When a neutral Sn antisite on the Hf site in HfSnO4 [P-421m, No. 113] (24-atom cell, from the pure elements) is calculated with GGA-PBEsol, the formation energy is 5.14 eV.
When Ta3Hg [Pm-3n] is calculated with GGA-PBEsol, the lowest optical phonon at the zone centre (negative if imaginary) is 63.72 cm⁻¹.
When BaAu2GeSe2S2 [C2] (at 600 K) is calculated with r²SCAN+rVV10, the lattice thermal conductivity (a) is 0.67 W/(m K), the lattice thermal conductivity (b) is 0.30 W/(m K) and the lattice thermal conductivity (c) is 0.91 W/(m K).
We ran r²SCAN + spin-orbit coupling on MnIn4SnS8 [R3m, No. 160] and found that its orbital moments (spins along a, Sn) is -0.002 μB.
We ran r²SCAN+rVV10 on Ba2AlS4 [P21/m, No. 11] and found that its nearest neighbours (Al–S) is 2.21 Å and its nearest neighbours (Ba–S) is 3.09 Å.
We ran r²SCAN+U+rVV10 on V3SIBr6 [Cm, No. 8] and found that its energy above hull is 42 meV/atom, its density is 4.47 g/cm³ and its formation energy with spin-orbit coupling is -0.942 eV/atom.
We ran PBEsol+DMFT on La2MnZnAs2Se2 [P-4m2, No. 115] (remark: not the ground state) and found that its computed band gap is 0.00 eV.
When Na2Te4O9 [P-1, No. 2] is calculated with r²SCAN, the elastic constant (C24) is -1.8 GPa, the elastic constant (C25) is 3.9 GPa, the elastic constant (C26) is -6.4 GPa, the elastic constant (C34) is -14.6 GPa, the elastic constant (C35) is 9.8 GPa and the elastic constant (C36) is -4.4 GPa.
When the Sc self-interstitial in ZnSc2S4 thiospinel is calculated with r²SCAN with HSE06 band edges (remark: further charges may be stable), the transition level above valence band (+3/+2) is 1.13 eV, the transition level below conduction band (+3/+2) is 0.44 eV, the transition level above valence band (+2/+1) is 1.32 eV and the transition level below conduction band (+2/+1) is 0.25 eV.
We ran r²SCAN+rVV10 on I4/mcm W5Si3(110) on F-43m BAs(110) and found that its shortest distance across is 2.09 Å and its interface dipole is 0.196 eV.
When a Ta-for-Ti substitution (14-fold site) in Ti3NbMn4 [Pmmm, No. 47] (1 in 12) is calculated with GGA-PBEsol, the density of states within about 0.4 eV of the Fermi level is 0.958 states/eV per atom.
When Sr2Pt4ZnSb3 [P-4m2, No. 115] is calculated with r²SCAN, the interband ε2 (0.5 eV) is 48, the interband ε2 (0.75 eV) is 21, the interband ε2 (1 eV) is 17, the interband ε2 (1.25 eV) is 18, the interband ε2 (1.5 eV) is 19 and the interband ε2 (2 eV) is 12.
We ran r²SCAN on La4Ni2InB6 [R-3m, No. 166] and found that its states at the Fermi level per eV per atom of its element (La 5d) is 0.47, its states at the Fermi level per eV per atom of its element (La 4f) is 0.090, its states at the Fermi level per eV per atom of its element (Ni 3d) is 0.22, its states at the Fermi level per eV per atom of its element (In 5s) is 0.075, its states at the Fermi level per eV per atom of its element (In 5p) is 0.40 and its states at the Fermi level per eV per atom of its element (B 2p) is 0.098.
We ran r²SCAN on a (100)-oriented Ti2CoPd surface [P4/mmm, No. 123] (terminated by a half layer of Ti over CoPd) and found that its surface energy is 2.45 J/m².
We ran r²SCAN on Zr4AlGe [I422] and found that its unscreened plasma energy of free electrons is 3.18 eV, its least unscreened plasma energy over polarisations is 3.09 eV, its lowest plasmon is 16.69 eV, its sunlight absorbed by an opaque piece is 45 %, its daylight through a 10 nm film is 26 % and its width of hyperbolic range is 0.00 eV.
When the 2D heterostructure ZrSeS/platinum disulfide is calculated with r²SCAN+rVV10, the binding energy is 14.2 meV/Å², the spacing is 3.31 Å and the interface dipole is 0.0141 eV.